First-principles data

CrO [P-62m] | r2SCAN meta-GGA (remark: not the ground state) | cell volume V (Z = 3): 65.76 Å³
Fe2BaS3 [Cmcm] | MACE-MPA-0 (machine-learned potential) | conventional cell volume: 490.7 Å³ | number of formula units Z: 4
rock-salt LaP | GGA-PBEsol | volume of the conventional unit cell: 213.5 Å³ | number of formula units Z: 4 | volume per atom: 26.69 Å³
zinc-blende GaAs | r2SCANh | unit cell volume: 180.8 Å³ | number of formula units Z: 4 | volume per atom: 22.60 Å³
ordered MgCl1.5Br0.5 [Pmm2] | DFT-LDA | unit cell volume (6 atoms): 149.6 Å³
WCoGdNaO6 [P2_1] | HSE06 hybrid DFT | unit cell volume: 233.2 Å³ | number of formula units Z: 2
Ni3Hg3B4O12 [R3] | PBE+U | unit cell volume (hexagonal axes, Z = 3): 826.3 Å³
AlScO3 [Pm-3m] | MACE-MPA-0 (machine-learned potential) | unit-cell volume (Z = 1): 47.93 Å³